When NaCl-type strontium sulphide (lattice parameters and atomic positions from r2SCAN+rVV10) is calculated with PBEsol (remark: on the structure from r²SCAN+rVV10, of the electrons alone, at long wavelengths), the refractive index is 2.19 and the birefringence is 0.000. In experiments on it, the refractive index is 2.107 (B1, at 589 nm).

We ran HSE06 on ilmenite cobalt metatitanate (r2SCAN+U relaxed structure) (remark: on the structure from r²SCAN+U, of the electrons alone, at long wavelengths) and found that its refractive index is 2.27 and its birefringence is 0.173.